Calculated properties

Formula & Symmetry & System & Functional & Remark & Result \\
\hline
C11H10CdN2O5 & P-1 & - & r²SCAN+rVV10 & - & avg. Bader vol. (N) 13.9 Å3; avg. Bader vol. (H) 4.8 Å3; avg. Bader vol. (Cd) 15.2 Å3; avg. Bader vol. (C) 9.2 Å3; avg. Bader vol. (O) 16.3 Å3 \\
amorphous In$_{0.41}$Sn$_{0.32}$Zn$_{0.27}$O$_{1.525}$ & - & - & r²SCAN+rVV10 & a learned potential made the glass & average Born effective charge of In 3.28 e; average Born effective charge of O -2.11 e; average Born effective charge of Sn 4.02 e; average Born effective charge of Zn 2.16 e \\
Sc$_2$AsO & R$\bar{3}$m, No. 166 & - & MACE-MPA-0 (machine-learned potential) & without LO-TO splitting & top zone-centre optical mode 217 cm^-1 \\
CuInGeSe$_4$ & I$\bar{4}$, No. 82 & (100) facet, a half layer of Se termination above a half layer of Se and CuInGe, from the bulk band edges & HSE06 & - & surface ionization potential (IP) 6.38 eV \\
ZrTi2Co & Cmcm & - & r2SCAN & - & first-neighbor distance r(Ti–Co) 2.35 Å; first-neighbor distance r(Zr–Co) 2.63 Å \\
Cs$_3$Y$_2$PaS$_6$ & C2/m, No. 12 & - & r²SCAN+rVV10 & - & V$_{zz}$(Y) 2.02 ×10²¹ V/m²; Y-site field-gradient asymmetry parameter 0.02 \\
MgS0.875Se0.125/GaP0.5Sb0.5 on Si0.03125Ge0.96875(110) & - & - & HSE06 + SOC & this method failed a lab check: barrier for electrons & conduction band offset E$_c$(GaP$_{0.5}$Sb$_{0.5}$) − E$_c$(MgS$_{0.875}$Se$_{0.125}$) -0.406 eV \\
AgGaAl$_2$P$_2$S$_2$ & Pmc2$_1$, No. 26 & - & r2SCAN & - & volume per atom 20.9 Å3/atom \\
ScAgZnAl & F$\bar{4}$3m, No. 216 & - & PBEsol & - & lowest zone-centre optic mode frequency (negative when imaginary) 121.0 cm^-1 \\
NiPdSi2 & P21/m & - & r2SCAN & - & partial DOS of Ni 3d states at E$_F$ per eV and Ni atom 0.42; partial DOS of Pd 4d states at E$_F$ per eV and Pd atom 0.14; partial DOS of Si 3p states at E$_F$ per eV and Si atom 0.25 \\
Co$_3$CuAl$_3$ & R3m, No. 160 & -1.5% strain applied along the [0001] axis & HSE06 & - & total magnetic moment per atom 0.72 Bohr magnetons per atom \\
MnOs$_2$O$_8$ & P$\bar{1}$, No. 2 & - & r²SCAN+rVV10 & - & hole mass 22° off [10$\bar{1}$] 0.39 m₀; hole mass 23° off [1$\bar{1}$1] 0.81 m₀; hole mass 12° off [110] 5.8 m₀ \\
CsNiI$_3$ & P6$_3$/mmc, No. 194 & (10$\bar{1}$0) facet, Cs termination above I, from the bulk band edges & HSE06 & - & surface ionization potential (IP) 5.49 eV \\
Mg$_2$NiAl & P6$_3$/mmc, No. 194 & - & r2SCAN & - & volume per atom 16.6 Å3/atom \\
SrCuZn$_2$ & R3m, No. 160 & - & r2SCAN & - & electronic DOS at the Fermi energy 0.42 per eV per atom \\
AgInF$_4$ & P2$_1$/c, No. 14 & - & r2SCAN & - & effective mass of electrons 0.48 m₀ \\